AcCrSbO6 (space group Cc) was studied in r²SCAN+U, where its density of states effective mass for electrons equals 15 m0, its conduction band effective density of states Nc at 300 K equals 1.4e+21 per cm³, its E(next same-spin CB) − E(lowest CB) equals 0.00 eV, its effective mass of a hole (m*h) equals 7.2 m0, its valence-band density-of-states effective mass equals 5.5 m0 and its 300 K effective density of valence-band states NV equals 3.3e+20 per cm³.
Within r²SCAN+rVV10, Cs2AgIrCl6 (space group Fm-3m) is found to have a density of states effective mass for electrons of 0.85 m0, a conduction band effective density of states Nc at 300 K of 2e+19 per cm³, an energy of the next conduction band above the lowest one of 1.98 eV, an effective mass of a hole (m*h) of 3.7 m0, a valence-band density-of-states effective mass of 13 m0 and a 300 K effective density of valence-band states NV of 1.2e+21 per cm³.
Within r2SCAN, CaBiO3 (space group R3) is found to have a density of states effective mass for electrons of 15 m0, a conduction band effective density of states Nc at 300 K of 1.5e+21 per cm³, an energy of the next conduction band above the lowest one of 2.07 eV, an effective mass of a hole (m*h) of 2.6 m0, a valence-band density-of-states effective mass of 7.3 m0 and a 300 K effective density of valence-band states NV of 4.9e+20 per cm³.
CaZn7O8 (space group P3m1) was studied in r2SCAN, where its density of states effective mass for electrons equals 0.23 m0, its conduction band effective density of states Nc at 300 K equals 2.8e+18 per cm³, its energy of the next conduction band above the lowest one equals 4.10 eV, its effective mass of a hole (m*h) equals 2.6 m0, its valence-band density-of-states effective mass equals 4.0 m0 and its 300 K effective density of valence-band states NV equals 2e+20 per cm³.
Within r2SCAN, CuCrZrS4 (space group Cm) is found to have a density of states effective mass for electrons of 1.4 m0, a conduction band effective density of states Nc at 300 K of 4e+19 per cm³, an E(next same-spin CB) − E(lowest CB) of 0.09 eV, an effective mass of a hole (m*h) of 1.3 m0, a valence-band density-of-states effective mass of 1.4 m0 and a 300 K effective density of valence-band states NV of 4e+19 per cm³.
Within r²SCAN+rVV10, LiAlS3O6Cl4 (space group Pnma) is found to have a density of states effective mass for electrons of 14 m0, a conduction band effective density of states Nc at 300 K of 1.2e+21 per cm³, an energy of the next conduction band above the lowest one of 0.00 eV, an effective mass of a hole (m*h) of 13 m0, a valence-band density-of-states effective mass of 12 m0 and a 300 K effective density of valence-band states NV of 1e+21 per cm³.
YAm2TaO6 (space group P21/c) was studied in r2SCAN, where its density of states effective mass for electrons equals 1.1 m0, its conduction band effective density of states Nc at 300 K equals 2.8e+19 per cm³, its E(next same-spin CB) − E(lowest CB) equals 0.07 eV, its effective mass of a hole (m*h) equals 18 m0, its valence-band density-of-states effective mass equals 16 m0 and its 300 K effective density of valence-band states NV equals 1.7e+21 per cm³.
ZnCrRhO4 (space group Imma) was studied in r²SCAN+U, where its density of states effective mass for electrons equals 0.68 m0, its conduction band effective density of states Nc at 300 K equals 1.4e+19 per cm³, its E(next same-spin CB) − E(lowest CB) equals 0.56 eV, its effective mass of a hole (m*h) equals 2.1 m0, its valence-band density-of-states effective mass equals 2.0 m0 and its 300 K effective density of valence-band states NV equals 7.3e+19 per cm³.
Ba3CeU2O9 (space group P3m1) was studied in r²SCAN+U, where its density of states effective mass for electrons equals 4.7 m0, its conduction band effective density of states Nc at 300 K equals 2.6e+20 per cm³, its E(next same-spin CB) − E(lowest CB) equals 0.00 eV, its E_CBM(opposite spin) − E_CBM equals 0.21 eV, its valence-band density-of-states effective mass equals 21 m0 and its 300 K effective density of valence-band states NV equals 2.5e+21 per cm³.
Within r²SCAN+rVV10, LiPbSeI (space group R3m) is found to have a density of states effective mass for electrons of 1.0 m0, a conduction band effective density of states Nc at 300 K of 2.6e+19 per cm³, an energy of the next conduction band above the lowest one of 1.33 eV, an effective mass of a hole (m*h) of 0.77 m0, a valence-band density-of-states effective mass of 1.7 m0 and a 300 K effective density of valence-band states NV of 5.7e+19 per cm³.
Within r2SCAN, Ac3PaP2N8 (space group P-3m1) is found to have a density of states effective mass for electrons of 17 m0, a conduction band effective density of states Nc at 300 K of 1.7e+21 per cm³, an energy of the next conduction band above the lowest one of 0.35 eV, an effective mass of a hole (m*h) of 1.4 m0, a valence-band density-of-states effective mass of 2.7 m0 and a 300 K effective density of valence-band states NV of 1.1e+20 per cm³.
Within r2SCAN, KGa(SeO4)2 (space group C2/m) is found to have a density of states effective mass for electrons of 0.59 m0, a conduction band effective density of states Nc at 300 K of 1.1e+19 per cm³, an energy of the next conduction band above the lowest one of 1.44 eV, an effective mass of a hole (m*h) of 3.0 m0, a valence-band density-of-states effective mass of 3.9 m0 and a 300 K effective density of valence-band states NV of 1.9e+20 per cm³.
Within r²SCAN+rVV10, C12H14O2S (space group P-1) is found to have a density of states effective mass for electrons of 6.2 m0, a conduction band effective density of states Nc at 300 K of 3.9e+20 per cm³, an energy of the next conduction band above the lowest one of 0.16 eV, an effective mass of a hole (m*h) of 6.2 m0, a valence-band density-of-states effective mass of 7.2 m0 and a 300 K effective density of valence-band states NV of 4.8e+20 per cm³.
Within r²SCAN+rVV10, MgCdTeSe (space group I212121) is found to have a density of states effective mass for electrons of 0.18 m0, a conduction band effective density of states Nc at 300 K of 1.9e+18 per cm³, an energy of the next conduction band above the lowest one of 1.50 eV, an effective mass of a hole (m*h) of 0.73 m0, a valence-band density-of-states effective mass of 1.8 m0 and a 300 K effective density of valence-band states NV of 6.2e+19 per cm³.
Within r²SCAN+rVV10, FrCdP (space group P4/nmm) is found to have a density of states effective mass for electrons of 0.38 m0, a conduction band effective density of states Nc at 300 K of 5.9e+18 per cm³, an energy of the next conduction band above the lowest one of 0.07 eV, an effective mass of a hole (m*h) of 0.60 m0, a valence-band density-of-states effective mass of 2.3 m0 and a 300 K effective density of valence-band states NV of 8.8e+19 per cm³.
Within r2SCAN, AgCuMgF6 (space group P-31c) is found to have a density of states effective mass for electrons of 12 m0, a conduction band effective density of states Nc at 300 K of 1e+21 per cm³, an E(next same-spin CB) − E(lowest CB) of 0.09 eV, an effective mass of a hole (m*h) of 3.4 m0, a valence-band density-of-states effective mass of 4.6 m0 and a 300 K effective density of valence-band states NV of 2.5e+20 per cm³.
CaSiN2 (space group Pna21) was studied in r2SCAN, where its density of states effective mass for electrons equals 6.0 m0, its conduction band effective density of states Nc at 300 K equals 3.7e+20 per cm³, its energy of the next conduction band above the lowest one equals 0.00 eV, its effective mass of a hole (m*h) equals 1.7 m0, its valence-band density-of-states effective mass equals 1.8 m0 and its 300 K effective density of valence-band states NV equals 6e+19 per cm³.
Within r2SCAN, lutetium orthovanadate (space group P4/nbm) is found to have a density of states effective mass for electrons of 1.7 m0, a conduction band effective density of states Nc at 300 K of 5.7e+19 per cm³, an energy of the next conduction band above the lowest one of 0.04 eV, an effective mass of a hole (m*h) of 3.9 m0, a valence-band density-of-states effective mass of 7.7 m0 and a 300 K effective density of valence-band states NV of 5.4e+20 per cm³.
Within r²SCAN+rVV10, RbCeAuTe3 (space group Cmcm) is found to have a density of states effective mass for electrons of 33 m0, a conduction band effective density of states Nc at 300 K of 4.9e+21 per cm³, an energy of the next conduction band above the lowest one of 0.00 eV, an effective mass of a hole (m*h) of 1.1 m0, a valence-band density-of-states effective mass of 2.3 m0 and a 300 K effective density of valence-band states NV of 8.5e+19 per cm³.
Within r2SCAN, CaCuTeF (space group P4/nmm) is found to have a density of states effective mass for electrons of 3.7 m0, a conduction band effective density of states Nc at 300 K of 1.8e+20 per cm³, an energy of the next conduction band above the lowest one of 0.00 eV, an effective mass of a hole (m*h) of 0.72 m0, a valence-band density-of-states effective mass of 5.0 m0 and a 300 K effective density of valence-band states NV of 2.8e+20 per cm³.
ZnBeTe2 (space group Pna21) was studied in r²SCAN+rVV10, where its density of states effective mass for electrons equals 1.9 m0, its conduction band effective density of states Nc at 300 K equals 6.7e+19 per cm³, its energy of the next conduction band above the lowest one equals 0.00 eV, its effective mass of a hole (m*h) equals 0.65 m0, its valence-band density-of-states effective mass equals 0.98 m0 and its 300 K effective density of valence-band states NV equals 2.4e+19 per cm³.
ThV2O6(SeO3) (space group Pbcm) was studied in r2SCAN, where its density of states effective mass for electrons equals 7.7 m0, its conduction band effective density of states Nc at 300 K equals 5.4e+20 per cm³, its energy of the next conduction band above the lowest one equals 0.00 eV, its effective mass of a hole (m*h) equals 12 m0, its valence-band density-of-states effective mass equals 14 m0 and its 300 K effective density of valence-band states NV equals 1.4e+21 per cm³.
C10H12BrNO4 (space group P-1) was studied in r²SCAN+rVV10, where its density of states effective mass for electrons equals 10 m0, its conduction band effective density of states Nc at 300 K equals 8.2e+20 per cm³, its energy of the next conduction band above the lowest one equals 0.06 eV, its effective mass of a hole (m*h) equals 15 m0, its valence-band density-of-states effective mass equals 11 m0 and its 300 K effective density of valence-band states NV equals 9.1e+20 per cm³.
Sr2Pb2Cu3CmO8 (space group P2/m) was studied in r2SCAN, where its density of states effective mass for electrons equals 1.5 m0, its conduction band effective density of states Nc at 300 K equals 4.5e+19 per cm³, its E(next same-spin CB) − E(lowest CB) equals 0.00 eV, its effective mass of a hole (m*h) equals 0.95 m0, its valence-band density-of-states effective mass equals 2.5 m0 and its 300 K effective density of valence-band states NV equals 9.8e+19 per cm³.
K2CeI4Cl2 (space group C2/m) was studied in r²SCAN+rVV10, where its density of states effective mass for electrons equals 36 m0, its conduction band effective density of states Nc at 300 K equals 5.4e+21 per cm³, its energy of the next conduction band above the lowest one equals 0.16 eV, its effective mass of a hole (m*h) equals 1.1 m0, its valence-band density-of-states effective mass equals 1.5 m0 and its 300 K effective density of valence-band states NV equals 4.6e+19 per cm³.
C26H32B2N2P2 (space group P-1) was studied in r²SCAN+rVV10, where its density of states effective mass for electrons equals 3.3 m0, its conduction band effective density of states Nc at 300 K equals 1.5e+20 per cm³, its energy of the next conduction band above the lowest one equals 0.06 eV, its effective mass of a hole (m*h) equals 15 m0, its valence-band density-of-states effective mass equals 9.2 m0 and its 300 K effective density of valence-band states NV equals 7e+20 per cm³.
KOsCl6 (space group C2/c) was studied in r²SCAN+rVV10, where its density of states effective mass for electrons equals 6.4 m0, its conduction band effective density of states Nc at 300 K equals 4.1e+20 per cm³, its E(next same-spin CB) − E(lowest CB) equals 0.00 eV, its effective mass of a hole (m*h) equals 4.5 m0, its valence-band density-of-states effective mass equals 4.4 m0 and its 300 K effective density of valence-band states NV equals 2.3e+20 per cm³.
Within r²SCAN+rVV10, RbIBrF (space group R3m) is found to have a density of states effective mass for electrons of 0.80 m0, a conduction band effective density of states Nc at 300 K of 1.8e+19 per cm³, an energy of the next conduction band above the lowest one of 3.11 eV, an effective mass of a hole (m*h) of 3.4 m0, a valence-band density-of-states effective mass of 5.5 m0 and a 300 K effective density of valence-band states NV of 3.3e+20 per cm³.
Within r²SCAN+rVV10, titanium(IV) sulfide (space group P63mc) is found to have a density of states effective mass for electrons of 4.6 m0, a conduction band effective density of states Nc at 300 K of 2.5e+20 per cm³, an energy of the next conduction band above the lowest one of 0.00 eV, an effective mass of a hole (m*h) of 0.26 m0, a valence-band density-of-states effective mass of 0.75 m0 and a 300 K effective density of valence-band states NV of 1.6e+19 per cm³.
Ni5Cr(PO4)6 (space group R3) was studied in r²SCAN+U, where its density of states effective mass for electrons equals 8.9 m0, its conduction band effective density of states Nc at 300 K equals 6.7e+20 per cm³, its E(next same-spin CB) − E(lowest CB) equals 0.01 eV, its effective mass of a hole (m*h) equals 38 m0, its valence-band density-of-states effective mass equals 14 m0 and its 300 K effective density of valence-band states NV equals 1.2e+21 per cm³.
Sr2InGaSe5 (space group Cmc21) was studied in r²SCAN+rVV10, where its density of states effective mass for electrons equals 0.54 m0, its conduction band effective density of states Nc at 300 K equals 9.9e+18 per cm³, its energy of the next conduction band above the lowest one equals 0.22 eV, its effective mass of a hole (m*h) equals 1.4 m0, its valence-band density-of-states effective mass equals 1.8 m0 and its 300 K effective density of valence-band states NV equals 5.9e+19 per cm³.
Within r²SCAN+rVV10, CsKCd2As2 (space group P4mm) is found to have a density of states effective mass for electrons of 0.13 m0, a conduction band effective density of states Nc at 300 K of 1.2e+18 per cm³, an energy of the next conduction band above the lowest one of 0.06 eV, an effective mass of a hole (m*h) of 0.49 m0, a valence-band density-of-states effective mass of 1.5 m0 and a 300 K effective density of valence-band states NV of 4.5e+19 per cm³.